First-principles data

Compound; Symmetry; Theory; States at the Fermi level [per eV per atom]
Au4CaGa2Zn; R-3m; DFT-r2SCAN; 0.29
C3S2TeY6; C2/m; DFT-r2SCAN; 0.016
La3CeNd2N6; C2/m; DFT-r2SCAN; 0.24
NbS2; R-3m; r2SCAN+rVV10; 0.64
BiPd8Se2; P-1; DFT-r2SCAN; 0.45
tulameenite (CuFePt2); -; DFT-r2SCAN; 0.52
AlAu3La3Mg2; Amm2; DFT-r2SCAN; 0.69
Sr2HfZrAs4; P2/m; DFT-r2SCAN; 0.10
GeHfIr; P-62m; DFT-r2SCAN; 0.52
Au6MnPd2; C2/m; DFT-r2SCAN; 0.27
LaNiZn; C2/m; DFT-r2SCAN; 0.62
Ni3SiW2 Laves phase; -; DFT-r2SCAN; 0.66